DFT results

r2SCAN gives CaSc2Pt2 in I4/mmm a cell volume of 224.0 Å³, a number of formula units Z of 2 and a volume per atom of 22.40 Å³.